Simulation summary

PET-OMat-S (machine-learned potential) run on MnPtAu2 (space group P4/mmm) (remark: not the ground state) finished: formation energy = -0.19 eV/atom
r2SCAN+rVV10 run on CaSb₂P (space group P4mm) finished: formation energy = -0.55 eV/atom
r2SCAN+rVV10 run on CsPa2Cl8 (space group P-1) finished: formation energy = -2.29 eV/atom
RPA@r2SCAN run on K₂ZrTaO₆ (space group Fm-3m) finished: formation energy = -2.75 eV/atom
rSCAN run on Cd3BiClI2 (space group Pm) (remark: doubtful: it includes the strain energy of another functional's geometry) finished: formation energy = -0.61 eV/atom
mBEEF run on Nb₂WGe₆ (space group C222) finished: formation energy = -0.22 eV/atom
r2SCAN meta-GGA run on KNaSr₂Br₆ (space group R3) finished: formation energy = -2.30 eV/atom
r2SCAN+rVV10 run on MoSi2O7 (space group Pnc2) finished: formation energy = -2.62 eV/atom
r2SCAN meta-GGA run on Er₂Ga₃N₅ (space group Pmn2₁), spin-restricted finished: formation energy = -1.18 eV/atom
PET-OMat-S (machine-learned potential) run on B3Al2N3P2 (space group R3m) finished: formation energy = -0.40 eV/atom
r2SCAN+rVV10 run on Am₂Bi (space group I4/mmm) finished: formation energy = -0.77 eV/atom
r2SCAN meta-GGA run on TiNi₆Cu (space group P4/mmm) finished: formation energy = -0.19 eV/atom